Computed values

Formula	Symmetry	System	Method	Remark	E_surf [J/m²]
YB4(1 0 0) surface	P4/mbm, No. 127	top layer YB, then B	DFT (r2SCAN)	-	2.6
ThRuSi3(1 1 2) surface	I4mm, No. 107	-	DFT (r2SCAN)	-	1.5
Cd2Sn2SbAs3(1 1 0) surface	C2, No. 5	-	r2SCAN+rVV10	-	0.7
Zn2AsN3(0 0 1) surface	Cmc2_1, No. 36	-	DFT (r2SCAN)	may be polar	1.7